Calculated properties

Q: What does r²SCAN+rVV10 give for RbLiCdS2 [I-4m2]?
A: The electron density of states mass is 0.27 m_e, the effective density of conduction states at 300 K is 3.6e+18 per cm³, the distance to the next conduction band is 1.58 eV, the hole mass is 1.2 m_e, the hole density of states mass is 1.9 m_e and the effective density of valence states at 300 K is 6.7e+19 per cm³.

Task: estimate the r²SCAN+rVV10 result for LiUI6 [P-31m].
Answer: electron density of states mass 9.5 m_e, effective density of conduction states at 300 K 7.4e+20 per cm³, distance to the next conduction band of its spin 0.00 eV, hole mass 1.2 m_e, hole density of states mass 1.9 m_e and effective density of valence states at 300 K 6.5e+19 per cm³

Task: estimate the DFT (r2SCAN) result for Ho3YN4 [Pm-3m].
Answer: electron density of states mass 0.58 m_e, effective density of conduction states at 300 K 1.1e+19 per cm³, distance to the next conduction band 0.00 eV, hole mass 0.49 m_e, hole density of states mass 1.2 m_e and effective density of valence states at 300 K 3.3e+19 per cm³

Task: estimate the r²SCAN+rVV10 result for Rb4NpPu3S8 [R-3m].
Answer: electron density of states mass 14 m_e, effective density of conduction states at 300 K 1.4e+21 per cm³, distance to the next conduction band of its spin 0.00 eV, distance to the conduction bottom of the other spin 0.81 eV, hole mass 1.9 m_e and hole density of states mass 1.4 m_e

Task: estimate the r²SCAN+U result for ZrW4O12 [I4/mmm].
Answer: electron density of states mass 0.72 m_e, effective density of conduction states at 300 K 1.5e+19 per cm³, distance to the next conduction band of its spin 0.00 eV, hole mass 3.4 m_e, hole density of states mass 11 m_e and effective density of valence states at 300 K 8.9e+20 per cm³

Task: estimate the r²SCAN+U result for orthorhombic TmMnO3.
Answer: electron density of states mass 1.9 m_e, effective density of conduction states at 300 K 6.4e+19 per cm³, distance to the next conduction band of its spin 0.34 eV, distance to the conduction bottom of the other spin 1.90 eV, hole mass 2.5 m_e and hole density of states mass 2.7 m_e

Task: estimate the r²SCAN+rVV10 result for C9H6AuClN3PS3 [P-1].
Answer: electron density of states mass 7.3 m_e, effective density of conduction states at 300 K 5e+20 per cm³, distance to the next conduction band 0.00 eV, hole mass 21 m_e, hole density of states mass 13 m_e and effective density of valence states at 300 K 1.2e+21 per cm³

Q: What does r²SCAN+rVV10 give for C16H21BrO [P2_1]?
A: The electron density of states mass is 8.4 m_e, the effective density of conduction states at 300 K is 6.1e+20 per cm³, the distance to the next conduction band is 0.01 eV, the hole mass is 4.9 m_e, the hole density of states mass is 5.2 m_e and the effective density of valence states at 300 K is 3e+20 per cm³.

Task: estimate the r²SCAN+rVV10 result for ordered TlBr0.25Cl0.75 [Pmmm].
Answer: electron density of states mass 0.28 m_e, effective density of conduction states at 300 K 3.7e+18 per cm³, distance to the next conduction band 0.08 eV, hole mass 0.47 m_e, hole density of states mass 0.51 m_e and effective density of valence states at 300 K 9.1e+18 per cm³

Task: estimate the r²SCAN+rVV10 result for Ag2WS4 [P-42m].
Answer: electron density of states mass 2.1 m_e, effective density of conduction states at 300 K 7.4e+19 per cm³, distance to the next conduction band 0.28 eV, hole mass 0.79 m_e, hole density of states mass 0.97 m_e and effective density of valence states at 300 K 2.4e+19 per cm³

Q: What does r²SCAN+rVV10 give for CdIn4P4S [R3m]?
A: The electron density of states mass is 0.090 m_e, the effective density of conduction states at 300 K is 6.8e+17 per cm³, the distance to the next conduction band is 0.62 eV, the hole mass is 0.70 m_e, the hole density of states mass is 1.5 m_e and the effective density of valence states at 300 K is 4.6e+19 per cm³.

Q: What does r²SCAN+rVV10 give for NaInGeS4 [Cmcm]?
A: The electron density of states mass is 0.31 m_e, the effective density of conduction states at 300 K is 4.4e+18 per cm³, the distance to the next conduction band is 0.33 eV, the hole mass is 1.7 m_e, the hole density of states mass is 2.4 m_e and the effective density of valence states at 300 K is 9.2e+19 per cm³.